First-principles data

| Compound | Space group | Method | Remark | ΔE_f [eV atom⁻¹] |
|---|---|---|---|---|
| Co5Ni2Pt | Pmmn | r2SCAN meta-GGA | - | 0.0 |
| VNi5 | P4/mmm | HSE06 hybrid DFT | doubtful | -0.1 |
| Ba6Ca5 | Immm | r2SCAN meta-GGA | - | 0.1 |
| Ni2Pd7Te | C2/m | DFT (PBEsol) | - | -0.1 |
| samsonite (Ag4MnSb2S6) | - | r2SCAN meta-GGA | - | -0.4 |
| Cs3Ag2Br | P4/mmm | r2SCAN meta-GGA | - | -0.6 |
| Sc4CoAu | C2/c | r2SCAN meta-GGA | - | -0.4 |
| Nb2Pd5Pt5 | C2/m | r2SCAN meta-GGA | - | -0.5 |
| TiCoAl | I4mm | HSE06 hybrid DFT | doubtful: it includes the strain energy of another functional's geometry | -0.3 |
| ordered Hf3Zr0.5Ti0.5N | P4/mmm | HSE06 hybrid DFT | - | -0.7 |
| CaY4Al5 | P4/mmm | r2SCAN meta-GGA | - | -0.4 |
| Y4Fe4Al | C2/m | r2SCAN meta-GGA | - | 0.0 |
| La5IrGe2 | Pnma | r2SCAN meta-GGA | - | -0.9 |
| La2CuGeAl6 | P4mm | WC | - | -0.5 |
| Ba2MgPt4Sn3 | P-4m2 | r2SCAN meta-GGA | - | -0.9 |
| SnBi | Fmmm | r2SCAN+rVV10 | - | 0.1 |